Simulation summary

## rock-salt BaS, -0.8% isotropic strain within the (110) plane
DFT-PBEsol results
longitudinal sound speed in the polycrystalline material: 4.354 km s⁻¹
polycrystalline transverse sound velocity: 2.457 km s⁻¹
Debye temperature (elastic): 257.5 K

## Y2GeSbS2 (P-4m2), wavelength: 633, thickness: 10
PBEsol, from the optical spectrum results
conduction-electron plasma energy: 5.10 eV